We ran r²SCAN on Y4P3Se in I4/mmm (remark: metallic, and in good metals electrons carry most of the heat) and found that its electronic contribution to the thermal conductivity at 300 K (Wiedemann–Franz law) is 45 W/(m K), its bulk modulus divided by modulus of rigidity is 1.42, its longitudinal wave velocity is 6.08 km/s, its speed of sound (transverse waves) is 3.66 km/s, its Debye-averaged speed of sound is 4.05 km/s, its Debye temperature is 424 K and its amorphous limit of the lattice thermal conductivity is 0.92 W/(m K).
We ran r²SCAN on Ta4NbW in P4/mmm (remark: metallic, and in good metals electrons carry most of the heat) and found that its electronic contribution to the thermal conductivity at 300 K (Wiedemann–Franz law) is 46 W/(m K), its bulk modulus divided by modulus of rigidity is 3.38, its longitudinal wave velocity is 4.34 km/s, its speed of sound (transverse waves) is 2.00 km/s, its Debye-averaged speed of sound is 2.25 km/s, its Debye temperature is 258 K and its amorphous limit of the lattice thermal conductivity is 0.69 W/(m K).
We ran r2SCAN+rVV10 on Y3PTe2 in P-3m1 (remark: metallic, and in good metals electrons carry most of the heat) and found that its κe at 300 K (Wiedemann–Franz, r2SCAN) is 19 W/(m K), its bulk modulus divided by modulus of rigidity is 1.71, its longitudinal wave velocity is 4.78 km/s, its speed of sound (transverse waves) is 2.74 km/s, its Debye-averaged speed of sound is 3.04 km/s, its Debye temperature is 303 K and its amorphous limit of the lattice thermal conductivity is 0.64 W/(m K).